Q: What does r²SCAN give for CrRhZnGa in #216?
A: The position of the reflectivity dip is 690 nm and the reflectivity at the dip is 43 %.

Q: What does r²SCAN give for Ba₂Zn₄Al₃Sn in #115?
A: The position of the reflectivity dip is 530 nm and the reflectivity at the dip is 52 %.

Task: estimate the r²SCAN result for Sr5In4Al in P4/mmm.
Answer: position of the reflectivity dip 570 nm and reflectivity at the dip 53 %

Task: estimate the r²SCAN result for Ni₂HfAl in #194.
Answer: position of the reflectivity dip 600 nm and reflectivity at the dip 40 %

Task: estimate the r²SCAN result for Ru5Pt in P-62m.
Answer: position of the reflectivity dip 490 nm and reflectivity at the dip 70 %

Q: What does r²SCAN give for CrS2 in Fd-3m?
A: The position of the reflectivity dip is 660 nm and the reflectivity at the dip is 23 %.

Q: What does r²SCAN give for Sr₂Ni₃PtSb₄ in #115?
A: The position of the reflectivity dip is 460 nm and the reflectivity at the dip is 35 %.

Q: What does r²SCAN give for BaIn₆Ge₂ in #123?
A: The position of the reflectivity dip is 480 nm and the reflectivity at the dip is 72 %.

Q: What does r²SCAN give for Zr2TaAl in P4/mmm?
A: The position of the reflectivity dip is 580 nm and the reflectivity at the dip is 49 %.

Task: estimate the r²SCAN result for Ir₂NbSi in #63.
Answer: position of the reflectivity dip 430 nm and reflectivity at the dip 53 %

Q: What does r²SCAN give for Y₂Pt₃AuGe₄ in #115?
A: The position of the reflectivity dip is 520 nm and the reflectivity at the dip is 40 %.

Task: estimate the r²SCAN result for Sc₂Ir₂Zn in #71.
Answer: position of the reflectivity dip 490 nm and reflectivity at the dip 44 %

Q: What does r²SCAN give for Zr₂CSb in #166?
A: The position of the reflectivity dip is 440 nm and the reflectivity at the dip is 38 %.

Q: What does r²SCAN give for La3Zn4Sn4 in C2/m?
A: The position of the reflectivity dip is 520 nm and the reflectivity at the dip is 51 %.

Task: estimate the r²SCAN result for Ba₄AgZn₃ in #25.
Answer: position of the reflectivity dip 390 nm and reflectivity at the dip 40 %

Q: What does r²SCAN give for MgAg₃Sn in #63?
A: The position of the reflectivity dip is 490 nm and the reflectivity at the dip is 63 %.